DFT results

1. a-Co₃₄Fe₂₃Ta₁₈P₂₅ (at.%): r2SCAN (remark: a learned potential made the glass) cv (harmonic, 500 K) 0.327 J/g·K, cv (harmonic, 600 K) 0.331 J/g·K
2. non-crystalline Y₂O₃–ZrO₂–La₂O₃ (26.7 mol% Y₂O₃, 51.9 mol% ZrO₂, 21.5 mol% La₂O₃): r²SCAN+rVV10 (remark: a learned potential made the glass) cv (harmonic, 500 K) 0.468 J/g·K, cv (harmonic, 600 K) 0.479 J/g·K